DFT results

## Co2HfSi2 in I4/mmm, +2% uniaxial strain along [110]
PBEsol+DMFT results
largest paramagnetic-state d-shell local moment at long times: 0.145 μ_B
maximum short-time (τ = 0) d-shell moment: 1.351 μ_B
mass enhancement factor: 1.266

## Ni2CuAuSe8 in C2/m
PBEsol+DMFT results
largest paramagnetic-state d-shell local moment at long times: 0.161 μ_B
maximum short-time (τ = 0) d-shell moment: 1.094 μ_B
mass enhancement factor: 1.170

## VPb2I6 in C2/m, in the VSn2I6 lattice
PBEsol+DMFT results
largest paramagnetic-state d-shell local moment at long times: 3.009 μ_B
maximum short-time (τ = 0) d-shell moment: 3.090 μ_B

## Hf2V3Co in R-3m
PBEsol+DMFT results
largest paramagnetic-state d-shell local moment at long times: 0.232 μ_B
maximum short-time (τ = 0) d-shell moment: 1.913 μ_B
mass enhancement factor: 1.258

## TiRuCoP2 in I-4m2
PBEsol+DMFT results
largest paramagnetic-state d-shell local moment at long times: 0.208 μ_B
maximum short-time (τ = 0) d-shell moment: 1.649 μ_B
mass enhancement factor: 1.257

## Au3CoNi2O6 in C2/m
PBEsol+DMFT results
remark: not the ground state
largest paramagnetic-state d-shell local moment at long times: 1.751 μ_B
maximum short-time (τ = 0) d-shell moment: 1.825 μ_B

## MnFe3Ga4 in P4/mmm, in the MnFe3Al4 lattice
PBEsol+DMFT results
largest paramagnetic-state d-shell local moment at long times: 2.246 μ_B
maximum short-time (τ = 0) d-shell moment: 2.760 μ_B

## Cr3Mn3Te8 in R-3m, substitutional Mg impurity at the Mn site (6-fold site), 1 out of 6
PBEsol+DMFT results
largest paramagnetic-state d-shell local moment at long times: 4.195 μ_B
maximum short-time (τ = 0) d-shell moment: 4.259 μ_B